DFT results

| compound | space group | case | method | remark | result |
|---|---|---|---|---|---|
| ordered Mg₀.₂₅Cd₀.₇₅Te | Amm2 | conduction-band electrons | r2SCAN + spin-orbit coupling | - | maximum S²σ/τ at room temperature 1.3 ×10¹⁰ W/(m K² s); maximum S²σ/τ at 600 K 3.7 ×10¹⁰ W/(m K² s); maximum S²σ/τ at 900 K 6.6 ×10¹⁰ W/(m K² s) |
| potassium rhenium hydride K₂ReH₉ | P6̄2m | hole carriers | r2SCAN + spin-orbit coupling | The holes are so heavy that they may hop rather than move in bands, which the calculation assumes | maximum S²σ/τ at room temperature 4.4 ×10¹⁰ W/(m K² s); maximum S²σ/τ at 600 K 5.6 ×10¹⁰ W/(m K² s); maximum S²σ/τ at 900 K 5.8 ×10¹⁰ W/(m K² s) |
| La3ZnAlS7 | P63 | electrons | r2SCAN + spin-orbit coupling | - | maximum S²σ/τ at room temperature 8.9 ×10¹⁰ W/(m K² s); maximum S²σ/τ at 600 K 14 ×10¹⁰ W/(m K² s); maximum S²σ/τ at 900 K 17 ×10¹⁰ W/(m K² s) |
| As1 Ca1 Mg1 P1 Sr1 | Cmc2₁ | conduction-band electrons | HSE06 + spin-orbit coupling | - | maximum S²σ/τ at room temperature 3.8 ×10¹⁰ W/(m K² s); maximum S²σ/τ at 600 K 12 ×10¹⁰ W/(m K² s); maximum S²σ/τ at 900 K 24 ×10¹⁰ W/(m K² s) |
| barium magnesium hydride Ba₆Mg₇H₂₆ | Immm | conduction-band electrons | r2SCAN + spin-orbit coupling | - | maximum S²σ/τ at room temperature 8.8 ×10¹⁰ W/(m K² s); maximum S²σ/τ at 600 K 15 ×10¹⁰ W/(m K² s); maximum S²σ/τ at 900 K 18 ×10¹⁰ W/(m K² s) |
| strontium yttrium gold telluride SrYAuTe₃ | P2₁/m | hole carriers | r2SCAN + spin-orbit coupling | The undoped crystal's own electrons and holes change the coefficient by 10 μV/K or more up to 10¹⁸ per cm³ at 600 K and up to 10¹⁹ at 900 K, and the second set's often at heavier doping and lower temperature too. Those values hang on the gap, and on giving electrons and holes the same relaxation time. r2SCAN usually makes a gap too narrow. HSE06 gives these bands a gap of 0.79 eV | maximum S²σ/τ at room temperature 3.9 ×10¹⁰ W/(m K² s); maximum S²σ/τ at 600 K 10 ×10¹⁰ W/(m K² s); maximum S²σ/τ at 900 K 15 ×10¹⁰ W/(m K² s) |
| Ca1 F7 P1 | P1̄ | conduction-band electrons | r2SCAN + spin-orbit coupling | - | maximum S²σ/τ at room temperature 3.4 ×10¹⁰ W/(m K² s); maximum S²σ/τ at 600 K 9.3 ×10¹⁰ W/(m K² s); maximum S²σ/τ at 900 K 16 ×10¹⁰ W/(m K² s) |
| aluminum vanadium molybdenum oxide AlVMoO₇ | Pnma | hole carriers | r2SCAN + spin-orbit coupling | - | maximum S²σ/τ at room temperature 7.3 ×10¹⁰ W/(m K² s) |
| thallium lead molybdenum oxide Tl₂PbMo₂O₈ | R3̄m | hole carriers | r2SCAN + spin-orbit coupling | - | maximum S²σ/τ at room temperature 26 ×10¹⁰ W/(m K² s); maximum S²σ/τ at 600 K 33 ×10¹⁰ W/(m K² s); maximum S²σ/τ at 900 K 37 ×10¹⁰ W/(m K² s) |
| TeO2 | Fdd2 | holes | HSE06 + spin-orbit coupling | - | maximum S²σ/τ at room temperature 27 ×10¹⁰ W/(m K² s); maximum S²σ/τ at 600 K 46 ×10¹⁰ W/(m K² s); maximum S²σ/τ at 900 K 56 ×10¹⁰ W/(m K² s) |
| chalcopyrite AgInSe2 | I-42d | electrons | HSE06 + spin-orbit coupling | - | maximum S²σ/τ at room temperature 1.2 ×10¹⁰ W/(m K² s); maximum S²σ/τ at 600 K 3.3 ×10¹⁰ W/(m K² s); maximum S²σ/τ at 900 K 6.0 ×10¹⁰ W/(m K² s) |
| ilmenite MgTiO₃ | - | hole carriers | r2SCAN + spin-orbit coupling | - | maximum S²σ/τ at room temperature 33 ×10¹⁰ W/(m K² s); maximum S²σ/τ at 600 K 39 ×10¹⁰ W/(m K² s); maximum S²σ/τ at 900 K 39 ×10¹⁰ W/(m K² s) |
| hafnium titanium oxide Hf₂TiO₆ | P4₂/mnm | hole carriers | HSE06 + spin-orbit coupling | - | maximum S²σ/τ at room temperature 5.9 ×10¹⁰ W/(m K² s); maximum S²σ/τ at 600 K 15 ×10¹⁰ W/(m K² s); maximum S²σ/τ at 900 K 27 ×10¹⁰ W/(m K² s) |
| strontium bismuth vanadium oxide SrBiVO₅ | P1̄ | hole carriers | HSE06 + spin-orbit coupling | - | maximum S²σ/τ at room temperature 8.9 ×10¹⁰ W/(m K² s); maximum S²σ/τ at 600 K 18 ×10¹⁰ W/(m K² s); maximum S²σ/τ at 900 K 21 ×10¹⁰ W/(m K² s) |
| monoclinic GeAs | C2/m | conduction-band electrons | r2SCAN + spin-orbit coupling | The undoped crystal's own electrons and holes change the coefficient by 10 μV/K or more up to 10¹⁹ per cm³ at 900 K, and the second set's often at heavier doping and lower temperature too. Those values hang on the gap, and on giving electrons and holes the same relaxation time. r2SCAN usually makes a gap too narrow. HSE06 gives these bands a gap of 0.93 eV | maximum S²σ/τ at room temperature 19 ×10¹⁰ W/(m K² s); maximum S²σ/τ at 600 K 55 ×10¹⁰ W/(m K² s); maximum S²σ/τ at 900 K 98 ×10¹⁰ W/(m K² s) |
| rhombohedral ErOF | - | hole carriers | r2SCAN + spin-orbit coupling | - | maximum S²σ/τ at room temperature 18 ×10¹⁰ W/(m K² s); maximum S²σ/τ at 600 K 31 ×10¹⁰ W/(m K² s); maximum S²σ/τ at 900 K 35 ×10¹⁰ W/(m K² s) |
| Be1 Ge1 Sb2 | I4̄2d | conduction-band electrons | HSE06 + spin-orbit coupling | - | maximum power factor divided by relaxation time at room temperature with a Seebeck coefficient magnitude of at least 100 μV/K 4.3 ×10¹⁰ W/(m K² s); maximum power factor divided by relaxation time at 600 K with a Seebeck coefficient magnitude of at least 100 μV/K 14 ×10¹⁰ W/(m K² s) |
| Ag2 S2 Se2 Sn1 Sr1 | C2 | conduction-band electrons | HSE06 + spin-orbit coupling | - | maximum S²σ/τ at room temperature 2.3 ×10¹⁰ W/(m K² s); maximum S²σ/τ at 600 K 6.0 ×10¹⁰ W/(m K² s); maximum S²σ/τ at 900 K 12 ×10¹⁰ W/(m K² s) |
| Ba1 C2 Mg1 O6 | R3̄m | conduction-band electrons | HSE06 + spin-orbit coupling | - | maximum power factor divided by relaxation time at room temperature with a Seebeck coefficient magnitude of at least 100 μV/K 6.6 ×10¹⁰ W/(m K² s) |
| Ag1 Cu1 Ge1 Te4 Zn1 | I4̄ | hole carriers | HSE06 + spin-orbit coupling | - | maximum power factor divided by relaxation time at room temperature with a Seebeck coefficient magnitude of at least 100 μV/K 4.0 ×10¹⁰ W/(m K² s); maximum power factor divided by relaxation time at 600 K with a Seebeck coefficient magnitude of at least 100 μV/K 14 ×10¹⁰ W/(m K² s); maximum power factor divided by relaxation time at 900 K with a Seebeck coefficient magnitude of at least 100 μV/K 31 ×10¹⁰ W/(m K² s) |
| As1 Dy1 S1 | Pnma | hole carriers | r2SCAN + spin-orbit coupling | The undoped crystal's own electrons and holes change the coefficient by 10 μV/K or more up to 10¹⁹ per cm³ at 300 K, up to 10¹⁹ at 600 K and up to 10²⁰ at 900 K, and the second set's often at heavier doping and lower temperature too. Those values, of which some even have their sign reversed, hang on the gap, and on giving electrons and holes the same relaxation time. r2SCAN usually makes a gap too narrow. In the DFT code and without spin-orbit coupling, HSE06 gives these bands a gap of 0.03 eV | maximum S²σ/τ at room temperature 23 ×10¹⁰ W/(m K² s); maximum S²σ/τ at 600 K 56 ×10¹⁰ W/(m K² s); maximum S²σ/τ at 900 K 79 ×10¹⁰ W/(m K² s) |
| monoclinic SiP₂O₇ | - | conduction-band electrons | HSE06 + spin-orbit coupling | - | maximum S²σ/τ at room temperature 3.0 ×10¹⁰ W/(m K² s); maximum S²σ/τ at 600 K 7.9 ×10¹⁰ W/(m K² s); maximum S²σ/τ at 900 K 13 ×10¹⁰ W/(m K² s) |
| barium zinc hafnium sulfide Ba₂ZnHfS₅ | Cmc2₁ | conduction-band electrons | HSE06 + spin-orbit coupling | - | maximum S²σ/τ at room temperature 5.9 ×10¹⁰ W/(m K² s); maximum S²σ/τ at 600 K 14 ×10¹⁰ W/(m K² s); maximum S²σ/τ at 900 K 21 ×10¹⁰ W/(m K² s) |
| O4 Sc4 Se3 | Amm2 | conduction-band electrons | HSE06 + spin-orbit coupling | - | maximum S²σ/τ at 600 K 54 ×10¹⁰ W/(m K² s); maximum S²σ/τ at 900 K 77 ×10¹⁰ W/(m K² s) |
| Ag1 O6 Sb1 Sr2 | P2₁/c | conduction-band electrons | HSE06 + spin-orbit coupling | - | maximum S²σ/τ at room temperature 26 ×10¹⁰ W/(m K² s); maximum S²σ/τ at 600 K 35 ×10¹⁰ W/(m K² s); maximum S²σ/τ at 900 K 40 ×10¹⁰ W/(m K² s) |
| Ag1 B1 Ge1 O4 | I4̄ | conduction-band electrons | r2SCAN + spin-orbit coupling | - | maximum S²σ/τ at room temperature 2.6 ×10¹⁰ W/(m K² s); maximum S²σ/τ at 600 K 7.3 ×10¹⁰ W/(m K² s); maximum S²σ/τ at 900 K 13 ×10¹⁰ W/(m K² s) |
| ordered CuGa₀.₅Al₀.₅Se₂ | I4̄ | hole carriers | HSE06 + spin-orbit coupling | - | maximum S²σ/τ at room temperature 11 ×10¹⁰ W/(m K² s); maximum S²σ/τ at 600 K 37 ×10¹⁰ W/(m K² s); maximum S²σ/τ at 900 K 65 ×10¹⁰ W/(m K² s) |
| yttrium tantalum oxide YTaO₄ | P2₁/c | hole carriers | r2SCAN + spin-orbit coupling | - | maximum S²σ/τ at room temperature 14 ×10¹⁰ W/(m K² s); maximum S²σ/τ at 600 K 23 ×10¹⁰ W/(m K² s); maximum S²σ/τ at 900 K 24 ×10¹⁰ W/(m K² s) |
| copper oxide Cu₂O | Imma | hole carriers | HSE06 + spin-orbit coupling | - | maximum S²σ/τ at room temperature 13 ×10¹⁰ W/(m K² s); maximum S²σ/τ at 600 K 41 ×10¹⁰ W/(m K² s); maximum S²σ/τ at 900 K 68 ×10¹⁰ W/(m K² s) |
| C3 O9 Sc2 | I2₁3 | conduction-band electrons | r2SCAN + spin-orbit coupling | The electrons are so heavy that they may hop rather than move in bands, which the calculation assumes | maximum S²σ/τ at room temperature 8.0 ×10¹⁰ W/(m K² s); maximum S²σ/τ at 600 K 8.0 ×10¹⁰ W/(m K² s); maximum S²σ/τ at 900 K 7.5 ×10¹⁰ W/(m K² s) |
| barium zinc titanium selenide BaZnTiSe₄ | P4/nbm | hole carriers | HSE06 + spin-orbit coupling | - | maximum S²σ/τ at room temperature 8.2 ×10¹⁰ W/(m K² s); maximum S²σ/τ at 600 K 18 ×10¹⁰ W/(m K² s); maximum S²σ/τ at 900 K 23 ×10¹⁰ W/(m K² s) |
| ordered Mg₀.₅Hg₀.₅S | P4̄m2 | hole carriers | r2SCAN + spin-orbit coupling | - | maximum S²σ/τ at room temperature 13 ×10¹⁰ W/(m K² s); maximum S²σ/τ at 600 K 42 ×10¹⁰ W/(m K² s); maximum S²σ/τ at 900 K 70 ×10¹⁰ W/(m K² s) |